Calculated properties

Calculations on InAu$_{3}$Ca$_{3}$ (Pnma) with DFT (r2SCAN) yield a volume of the unit cell of 683.2 Å³ and a number of atoms in the cell of 28. With MACE-MPA-0 (machine-learned potential), we obtain for Co$_{2}$BeSi (Fm$\bar{3}$m) a unit-cell volume (Z = 4) of 153.2 Å³. With r²SCAN+D3(BJ), we obtain for BiSF (Pnma) a cell volume V (Z = 4) of 223.7 Å³. Calculations on NiPdCaP$_{2}$ (I$\bar{4}$m2) with MACE-MPA-0 (machine-learned potential) yield a unit-cell volume of 156.9 Å³ and a number of formula units Z of 2. With MACE-MPA-0 (machine-learned potential), we obtain for fluorite-type cobalt disilicide a unit-cell volume (12 atoms) of 155.6 Å³. With r²SCAN+rVV10, we obtain for C$_{6}$H$_{4}$N$_{2}$O$_{7}$ (P2$_{1}$) a unit cell volume (Z = 2) of 350.4 Å³. With DFT (r2SCAN), we obtain for Zr$_{2}$Sr$_{3}$O$_{7}$ (Cmcm) a volume of the conventional unit cell (Z = 4) of 710.9 Å³. Calculations on lithium orthogermanate (Cmcm) with MACE-MPA-0 (machine-learned potential) yield a cell volume V of 364.2 Å³ and a number of atoms in the cell of 36. Calculations on CsScGeS4 (#11) with r²SCAN+rVV10 yield a unit-cell volume (Z = 2) of 361.5 Å³. With DFT-LDA, we obtain for Mg$_{7}$SeTe$_{6}$ (R$\bar{3}$m) a volume of the conventional unit cell (hexagonal axes) of 1051 Å³, a number of atoms in the cell of 42 and a volume per atom of 25.02 Å³. With r²SCAN+U, we obtain for MoAlLa$_{2}$O$_{6}$ (P2$_{1}$/c) a unit cell volume (20 atoms) of 244.6 Å³. With hybrid DFT (HSE06), we obtain for β-strontium disilicide a unit cell volume of 270.7 Å³, a number of atoms in the cell of 12 and a volume per atom of 22.56 Å³. With r²SCAN+D3(BJ)-ATM, we obtain for rock-salt potassium fluoride a volume of the conventional unit cell (Z = 4) of 148.2 Å³. With DFT (PBEsol), we obtain for CdCo2P2 (I4/mmm) a unit-cell volume (Z = 2) of 130.0 Å³. Calculations on Ca11LaPd11ScF72 (P1) with DFT (r2SCAN) yield a unit-cell volume of 1351 Å³ and a number of formula units Z of 1. Calculations on HfTa4W5 (P4/mmm) with DFT (r2SCAN) yield a volume of the unit cell of 171.3 Å³ and a number of atoms in the cell of 10. Calculations on BiSb3Se6 (Pm) with PET-OMat-S+D3(BJ) (machine-learned potential) yield a unit cell volume of 269.1 Å³ and a number of formula units Z of 1. Calculations on RhNiCsGe$_{2}$ (I$\bar{4}$m2) with DFT (r2SCAN) yield a cell volume V of 237.9 Å³ and a number of formula units Z of 2. With DFT (r2SCAN), we obtain for InCo$_{3}$ (Pm$\bar{3}$m) a unit-cell volume (Z = 1) of 53.44 Å³. With DFT (r2SCAN), we obtain for SmTaO4 (P2/c) a volume of the unit cell of 154.0 Å³ and a number of atoms in the cell of 12. With MACE-MPA-0 (machine-learned potential), we obtain for Ru$_{5}$Cr (Cmmm) a conventional cell volume of 164.8 Å³, a number of formula units Z of 2 and a volume per atom of 13.73 Å³. With DFT (PBE), we obtain for Mn$_{2}$NdP$_{2}$ (C2) a unit cell volume of 498.3 Å³, a number of atoms in the cell of 30 and a volume per atom of 16.61 Å³. With SevenNet-l3i5 (machine-learned potential), we obtain for Mo$_{3}$Ta (I4/mmm) a unit-cell volume (8 atoms) of 131.6 Å³ and a volume per atom of 16.45 Å³. Calculations on SrAl2O4 (P21) with DFT (r2SCAN) yield a unit cell volume (Z = 4) of 383.6 Å³ and a volume per atom of 13.70 Å³. Calculations on Zn$_{5}$Rh$_{2}$Mg$_{5}$ (C2/m) with DFT (r2SCAN) yield a volume of the unit cell of 399.8 Å³ and a number of formula units Z of 2. With vdW-DF-cx, we obtain for cobalt monosilicide (P2$_{1}$/c) a conventional cell volume (8 atoms) of 85.41 Å³. With DFT (PBE), we obtain for GaInCu$_{2}$Se$_{4}$ (I$\bar{4}$) a conventional cell volume (16 atoms) of 384.2 Å³. Calculations on SbIn$_{3}$S$_{4}$Te$_{2}$ (Cm) with hybrid DFT (HSE06) yield a cell volume (20 atoms) of 663.3 Å³. Calculations on TaAuLiCl$_{6}$ (R3) with DFT-LDA yield a unit-cell volume (hexagonal axes) of 561.3 Å³ and a number of atoms in the cell of 27. With HISS, we obtain for Zn$_{6}$IrCdBa (P3m1) a unit cell volume (Z = 1) of 172.5 Å³. With r²SCAN+rVV10, we obtain for Sr11Cd6Sb12 (C2/m) a unit cell volume (Z = 2) of 1868 Å³. Calculations on cubic CsGeBr3 (Pm-3m) with DFT (PBEsol) yield a cell volume (5 atoms) of 163.0 Å³ and a volume per atom of 32.60 Å³.